SCAN predicts that L12 Fe$_{3}$Ga (Pm-3m, #221) has a total magnetic moment of 7.27 μB per formula unit.
r2SCAN+rVV10 predicts that monoclinic LuYO$_{2}$(O$_{2}$) (Cm, #8) has a magnetic moment of 0.00 μB/formula unit.
r²SCAN gives AgAu (R-3m) a total magnetic moment of 0.00 μB per formula unit.
r2SCAN+rVV10 gives Sc2NbVN4 (P-6m2) a net moment of 0.00 μB/formula unit.
PBE+U gives trigonal Li$_{6}$Cr$_{2}$MnF$_{18}$ (P-3m1, #164) (remark: another spin order may be lower) a magnetic moment of 6.99 μB per formula unit.
r²SCAN predicts that cubic Co$_{3}$Si (Pm-3m, #221) has a total spin moment of 4.51 μB per formula unit.
r²SCAN predicts that tetragonal TiCuGeAs (P4/nmm, #129) has a total magnetization of 0.00 μB per formula unit.
r²SCAN gives trigonal K$_{2}$Sm$_{3}$H$_{3}$S$_{4}$ (P-3m1, #164) (remark: 4f moments left out) a magnetic moment of 0.00 μB/formula unit.
HISS gives CsCl-type TmAu (Pm-3m) (remark: other calculations of this phase find no net moment) a total magnetic moment per formula unit of 1.53 μB.
r2SCANh predicts that Zn8Ti7SnN16 (P1) has a total magnetic moment of 0.00 μB per formula unit.
PBE+U predicts that manganese nickel titanium oxide (MnNiTi2O6) (R3) has a net magnetic moment of 0.00 μB per formula unit.
r2SCAN+rVV10 predicts that orthorhombic Ag$_{2}$TiSbSe$_{4}$ (Imma, #74) (remark: the magnetic order is undecided) has a total magnetic moment per formula unit of 1.00 μB.
GGA-PBEsol gives hexagonal Ta$_{3}$Ti$_{2}$N$_{5}$ (P-6m2, #187) (remark: another spin order may be lower) a magnetic moment per formula unit of 0.78 μB.
r²SCAN predicts that sodium thulium ytterbium oxide (NaTmYb2O4) (Cmmm) (remark: 4f moments left out) has a total spin moment per formula unit of 0.00 μB.
r²SCAN gives high-temperature V3O5 (C2/c) a net magnetic moment of 5.00 μB/formula unit.
LDA (VWN) predicts that hexagonal Mn$_{3}$SnGe$_{2}$ (P6/mmm, #191) (remark: other calculations of this phase find no net moment) has a total spin moment of 5.71 μB per formula unit.
OFR2 predicts that rhombohedral Zr$_{2}$CrZn$_{3}$ (R-3m, #166) has a net moment of 0.00 μB/formula unit.
r2SCAN+D4 gives ZnTa2F12 (R-3) a total magnetic moment per formula unit of 0.00 μ_B.
optB86b-vdW predicts that tetragonal TiTaSe (P4/nmm, #129) has a total spin moment per formula unit of 0.00 μB.
GGA-PBEsol predicts that L12 Fe3Ni (Pm-3m) has a total magnetization of 7.44 μB per formula unit.
r²SCAN gives trigonal Na$_{3}$Y$_{2}$TiSe$_{6}$ (P-3m1, #164) (remark: the magnetic order is undecided) a total magnetic moment per formula unit of 0.00 μ_B.
r2SCAN+D4 predicts that YOBr (P4/nmm) has a magnetic moment of 0.00 μB per formula unit.
LDA+U predicts that Cs2NpI6 (Fm-3m) (remark: another spin order may be lower) has a magnetic moment per formula unit of 3.33 μB.
GGA-PBE gives cubic sodium tetraselenoantimonate a total spin moment of 0.00 μB per formula unit.